barium tungsten phosphide Ba2WP3 (C2/m) | DFT-r2SCAN | net moment 0.00 μB per atom
calcium copper sulfide CaCu2S2 (P-3m1) | r²SCAN shifted to the HSE06 gap | refractive index at 589 nm (across c) 2.79 | refractive index at 589 nm (along c) 2.86
Lu-Ti-Ir compound LuTi2Ir2 (I4/mmm) | PET-OMat-S (machine-learned potential) | lowest optical phonon at the zone centre (negative if imaginary) 64.99 cm⁻¹
yttrium indium sulfide Y8InS4 (I4/m) | r²SCAN+rVV10 | elastic constant (C11) 119 GPa | elastic constant (C12) 42.8 GPa | elastic constant (C13) 46.4 GPa | elastic constant (C33) 131 GPa | elastic constant (C44) 49.6 GPa | elastic constant (C66) 31.9 GPa